Compound & Space group & System & Theory & Remark & Highest optical phonon frequency at Γ [cm^-1] \\
\hline
Ga$_{4}$Al$_{3}$N$_{3}$Sb$_{4}$ & R3m & - & r²SCAN & without LO-TO splitting & 730 \\
CdLa2 & Cmcm & - & PBEsol & without LO-TO splitting & 113 \\
Mo-Rh-Cu compound MoRh$_{2}$Cu & Pmmm & - & PET-OMat-S (machine-learned potential) & without LO-TO splitting & 223 \\
ordered LiHgP$_{0.5}$Sb$_{0.5}$ & R3m & uniaxial strain ε = -1% along [1$\bar{1}$00] & PET-MAD-S 1.6 (machine-learned potential) & without LO-TO splitting & 305 \\
barium lead telluride BaPb$_{3}$Te$_{4}$ & Cmmm & - & PBEsol & without LO-TO splitting & 113 \\
Cs4Sn3PbSb4 & P3m1 & -1.6% biaxial strain in the (10-10) plane & SevenNet-0 (machine-learned potential) & without LO-TO splitting & 132 \\
KPb2(CO3)2F & P63/mmc & - & r2SCAN+rVV10 & without LO-TO splitting & 1442 \\
Cu$_{2}$MnSbS$_{4}$ & I$\bar{4}$2m & - & r²SCAN & has imaginary modes; without LO-TO splitting & 299 \\
W$_{2}$CGe & R3m & - & SevenNet-0 (machine-learned potential) & without LO-TO splitting & 605 \\
fluorite-type PtIn$_{2}$ & - & uniaxial strain ε = +2.25% along [110] & MACE-MPA-0 (machine-learned potential) & without LO-TO splitting & 133 \\
Ga4Al3N7 & R3m & on the lattice of Sc4Al3N7 & PET-OMat-S (machine-learned potential) & without LO-TO splitting & 638 \\
titanium germanide TiGe & P$\bar{6}$m2 & constrained to the SnGe lattice & PBEsol & without LO-TO splitting & 303 \\
barium strontium cobalt fluoride BaSrCoF$_{6}$ & P$\bar{3}$1c & - & r2SCAN+U & has imaginary modes; without LO-TO splitting & 420 \\
monoclinic CaGe$_{2}$O$_{5}$ & - & - & r²SCAN & without LO-TO splitting & 876 \\
Ca-Pd-In compound Ca$_{2}$Pd$_{3}$In & R$\bar{3}$m & - & MACE-MPA-0 (machine-learned potential) & without LO-TO splitting & 217 \\
scandium palladium silicide ScPd$_{2}$Si$_{2}$ & I4/mmm & - & PBEsol & without LO-TO splitting & 515 \\
SrGeH$_{6}$ & Fm$\bar{3}$m & - & rev-vdW-DF2 & without LO-TO splitting & 1850 \\
ordered Ga$_{0.875}$Al$_{0.125}$P & R3m & - & r²SCAN & without LO-TO splitting & 465 \\
Ga$_{2}$AlPAs$_{2}$ & Cm & - & r²SCAN & without LO-TO splitting & 422 \\
Zr2Sn2S5Se3 & P3m1 & - & PET-OMat-S+D3(BJ) (machine-learned potential) & without LO-TO splitting & 342 \\
D019 Fe3Ga & P63/mmc & +1.6% biaxial strain in the (10-10) plane, other dimensions held & PBEsol & without LO-TO splitting & 291 \\
Pr2Ta2O7Cl2 & C2/m & - & r²SCAN & without LO-TO splitting & 852 \\
ordered Sn$_{0.125}$Si$_{0.875}$ & Cm & (001) plane strained biaxially by +0.8% & r²SCAN & without LO-TO splitting & 499 \\
Cs$_{3}$H$_{2}$F & P$\bar{3}$m1 & - & PET-MAD-S 1.6 (machine-learned potential) & without LO-TO splitting & 737 \\